Computed values

Formula & Symmetry & Method & Result \\
\hline
orthorhombic Na2RuONCl5 & Pmn21, orthorhombic & r2SCANh & volume of the conventional unit cell (20 atoms) 449.0 Å³ \\
trigonal Hf2O & P-3m1, trigonal & r2SCAN & cell volume V 45.89 Å³; number of atoms in the cell 3 \\